r2SCAN+rVV10 predicts that La3P2S (P-3m1) has a C_abs/V of a small sphere in water (400–700 nm) of 9.1 μm²/μm³ and a C_abs/V of a small sphere in water (700–1350 nm) of 17 μm²/μm³.
DFT (r2SCAN) predicts that Sc6Zn23Si (scandium zinc silicide) (Fm-3m) has a C_abs/V of a small sphere in water (400–700 nm) of 14 μm²/μm³ and a C_abs/V of a small sphere in water (700–1350 nm) of 4.8 μm²/μm³.
r2SCAN+rVV10 gives SrLa4Te5 (I4/mmm) a C_abs/V of a small sphere in water (400–700 nm) of 14 μm²/μm³ and a C_abs/V of a small sphere in water (700–1350 nm) of 25 μm²/μm³.
DFT (r2SCAN) predicts that intermetallic LaMgPd2In4 (Amm2) has a C_abs/V of a small sphere in water (400–700 nm) of 15 μm²/μm³ and a C_abs/V of a small sphere in water (700–1350 nm) of 4.7 μm²/μm³.
DFT (r2SCAN) gives Hf2Al4C5 (R-3m) a C_abs/V of a small sphere in water (400–700 nm) of 16 μm²/μm³ and a C_abs/V of a small sphere in water (700–1350 nm) of 4.3 μm²/μm³.
DFT (r2SCAN) predicts that NbCrMn4 (F-43m) has a C_abs/V of a small sphere in water (400–700 nm) of 11 μm²/μm³ and a C_abs/V of a small sphere in water (700–1350 nm) of 3.6 μm²/μm³.
DFT (r2SCAN) gives LaTaN2 (lanthanum tantalum nitride) (Pnma) a C_abs/V of a small sphere in water (400–700 nm) of 21 μm²/μm³ and a C_abs/V of a small sphere in water (700–1350 nm) of 7.2 μm²/μm³.
DFT (r2SCAN) gives Sr3CaAl8 (R3m) a C_abs/V of a small sphere in water (400–700 nm) of 19 μm²/μm³ and a C_abs/V of a small sphere in water (700–1350 nm) of 5.2 μm²/μm³.
DFT (r2SCAN) predicts that Sc2HfNi4Ge2Si2 (Immm) has a C_abs/V of a small sphere in water (400–700 nm) of 14 μm²/μm³ and a C_abs/V of a small sphere in water (700–1350 nm) of 4.9 μm²/μm³.
DFT (r2SCAN) predicts that Y4CuSe3 (yttrium copper selenide) (I4/mmm) has a C_abs/V of a small sphere in water (400–700 nm) of 23 μm²/μm³ and a C_abs/V of a small sphere in water (700–1350 nm) of 12 μm²/μm³.
DFT (r2SCAN) predicts that SrCu9Si2 (strontium copper silicide) (I41/amd) has a C_abs/V of a small sphere in water (400–700 nm) of 22 μm²/μm³ and a C_abs/V of a small sphere in water (700–1350 nm) of 3.8 μm²/μm³.
DFT (r2SCAN) predicts that MgAg2Zn (Imm2) has a C_abs/V of a small sphere in water (400–700 nm) of 13 μm²/μm³ and a C_abs/V of a small sphere in water (700–1350 nm) of 2.3 μm²/μm³.